r²SCAN+U gives NiTiSiO5 in P21/c a unit cell volume of 357.8 Å³ and a number of atoms in the cell of 32. r2SCAN meta-GGA gives Sc4Pd3In in Im-3m a unit cell volume (Z = 2) of 303.8 Å³. r2SCAN meta-GGA predicts that CaSc₅Se₆ in C2/m has a conventional cell volume (Z = 2) of 506.4 Å³ and a volume per atom of 21.10 Å³. DFT (PBEsol) gives IrSiZr in P6̄2m a unit cell volume of 141.6 Å³ and a number of atoms in the cell of 9. SCAN+rVV10 predicts that CsKLiP in R3m (remark: doubtful: it relaxed to a cell whose proportions differ from the given one's by over 8%) has a unit cell volume (hexagonal axes, 12 atoms) of 409.0 Å³. MACE-MPA-0 (machine-learned potential) gives ordered Ba₀.₅Ca₀.₅SO₄ in R3̄ a unit cell volume (hexagonal axes) of 526.1 Å³ and a number of atoms in the cell of 36. r2SCAN meta-GGA gives GaPSi in R3m a unit cell volume (hexagonal axes) of 363.9 Å³ and a number of atoms in the cell of 18. BLYP gives Mo₃Ti₂ in R3̄m a unit-cell volume (hexagonal axes, 15 atoms) of 247.1 Å³.